Calculated properties

We ran r2SCAN+rVV10 on the (001) surface of GaHfSb [P4/nmm] and found that its work function Φ is 4.38 eV.